SG4 run on Ba2AlBiO6 (Fm-3m) finished: bulk elastic modulus = 140 GPa